Computed values

crystal, symmetry, system, theory, remark, substitution energy E_sub [eV]
chalcopyrite zinc tin arsenide, I-42d, "Pd(Zn) defect, 1 in every 8 substituted", DFT (PBEsol), doubtful, 0.6